Simulation summary

formula, space group, method, ρλ along the worst axis [×10⁻¹⁶ Ω m²]
BaSr2InN, P4/mmm, r²SCAN+rVV10, 69.2